First-principles data

compound; space group; case; theory; remark; result
AgIn(HPO4)2; P21/c; -; DFT-r2SCAN; -; bulk modulus 72 GPa
Fe4ScB4; P21/m; -; DFT-r2SCAN; -; net moment 0.39 μB/atom
Ca3Cu3Zn8; C2/m; Ni substituting for Zn (5-fold site), 1 in 16; DFT-PBEsol; -; density of states within about 0.4 eV of the Fermi level 0.437 states/eV per atom
Cs2S2O3·H2O; C2/m; -; DFT-r2SCAN; -; "bulk over shear modulus 2.28; longitudinal sound speed 2.98 km/s; transverse sound speed 1.57 km/s; mean sound speed 1.75 km/s; Debye temperature 197 K; minimum lattice thermal conductivity 0.49 W/(m K)"
SnAg4P10; R3m; -; HSE06+SOC; -; "undoped Seebeck coefficient (a, 300 K) 4 μV/K; undoped Seebeck coefficient (a, 600 K) 3 μV/K; undoped Seebeck coefficient (a, 900 K) 0 μV/K; undoped Seebeck coefficient (c, 300 K) -115 μV/K; undoped Seebeck coefficient (c, 600 K) -121 μV/K; undoped Seebeck coefficient (c, 900 K) -126 μV/K"
(001) Pt4Pd3Fe surface; I4/mmm; terminated by 2 Pt over FePd; DFT-r2SCAN; -; work function 5.37 eV
Cmc21 Bi2GeO5(100) on P21/m ZrS3(001); -; -; r²SCAN+rVV10; -; "work of separation 0.311 J/m²; shortest distance across 3.06 Å; interface dipole 0.261 eV"
BiCuS; Pnma; -; DFT-r2SCAN; -; "mean Bader charge (Bi) 0.39 e; mean Bader charge (Cu) 0.46 e; mean Bader charge (S) -0.85 e"
L12 Ni3Mn; -; T/K = 600; DFT-r2SCAN; "metallic, and in good metals electrons carry most of the heat; by PBEsol, their part is 130 W/(m K) at 300 K; the lattice part leaves out scattering by electrons, so may be too high"; "lattice thermal conductivity 15 W/(m K); isotopically pure lattice thermal conductivity 16 W/(m K); lattice thermal conductivity in 100 nm grains 13 W/(m K); lattice thermal diffusivity 4.2 mm²/s; isochoric heat capacity 3.62 MJ/(m³ K); heat capacity weighted anharmonic linewidth percent of frequency 1.2"
GaZnNi14; Amm2; -; DFT-r2SCAN; -; "electrons per atom (filled shells, Ni 3d) 8.8; band centre from the Fermi level (filled shells, Ni 3d) -2.22 eV; electrons per atom (filled shells, Zn 3d) 9.9; band centre from the Fermi level (filled shells, Zn 3d) -7.71 eV; electrons per atom (filled shells, Ga 4s) 1.3; band centre from the Fermi level (filled shells, Ga 4s) -8.01 eV"
TlZr4C2; Cmcm; -; DFT-r2SCAN; -; "density 8.05 g/cm³; energy above competing phases 91 meV/atom; cohesive energy 6.38 eV/atom; states at Fermi level 0.46 per eV per atom"
Dy2O3; Ia-3; electrons; r²SCAN+SOC; -; "highest power factor over relaxation time (300 K) 2.8 ×10¹⁰ W/(m K² s); highest power factor over relaxation time (600 K) 7.7 ×10¹⁰ W/(m K² s); highest power factor over relaxation time (900 K) 13 ×10¹⁰ W/(m K² s)"
VNCl4; P-1; -; r²SCAN+U+rVV10; -; "mean Bader charge (V) 1.93 e; mean Bader charge (N) -0.72 e; mean Bader charge (Cl) -0.30 e"
film of tetragonal MgSiAs2(001) on cubic CdS(100), fit 2; -; -; DFT-HSE06; not checked against measurements; "valence offset (film less substrate) 0.97 eV; conduction offset (film less substrate) 0.61 eV"
LaBaON; Pca21; -; DFT-r2SCAN; signs depend on the cell's orientation; "Pockels coefficient (r33) 8.26 pm/V; Pockels coefficient (r13) -8.05 pm/V; Pockels coefficient (r23) -5.53 pm/V; Pockels coefficient (r51) -4.80 pm/V; Pockels coefficient (r42) -3.08 pm/V"
TaSi3 on amorphous Al2O3; -; -; DFT-r2SCAN; a learned potential made the glass; "work function of the parted electrode 4.62 eV; unrelaxed work of separation 1.29 J/m²"
Ca2KCsSb2; P4mm; -; DFT-HSE06; -; calculated band gap 2.13 eV
UInFeS3; Cmcm; -; DFT-HSE06; -; calculated band gap 0.00 eV
PtIrTi2; P4/mmm; -; DFT-r2SCAN; -; net moment 0.00 μB/atom
GeSnS2Te2; P3m1; -; DFT-r2SCAN; doubtful: it includes the strain energy of another functional's geometry; energy of formation -0.20 eV/atom
TiNbRh6Tl4; Cmmm; -; PET-MAD-S 1.6 (machine-learned potential); -; bulk modulus 135 GPa
In2O3; C2/m; fixed Sc2O3 cell; DFT-PBEsol; -; static permittivity 15.5
CaMgGeO4; Pnma; -; DFT-r2SCAN; -; "rms displacement at 298 K (Ca, a) 0.073 Å; rms displacement at 298 K (Ca, b) 0.077 Å; rms displacement at 298 K (Ca, c) 0.081 Å; rms displacement at 298 K (Mg, a) 0.085 Å; rms displacement at 298 K (Mg, b) 0.077 Å; rms displacement at 298 K (Mg, c) 0.075 Å"
Ga2AuCuO4; P-6m2; Ba(Au); DFT-HSE06; further charges may be stable; "transition level above valence band (+1/0) 1.44 eV; transition level below conduction band (+1/0) 0.05 eV"